Simulation summary

We ran optB86b-vdW on 3R-NbS2 in R3m and found that its mean density of states in a window of roughly ±0.2 eV centred on EF is 0.931 states/eV per atom and its mean Fermi velocity ⟨vF⟩ is 2.259 10⁵ m/s.

We ran r²SCAN+rVV10 on Bi2Sb3P3 in P-1 and found that its average volume per atom is 28 Å³/atom.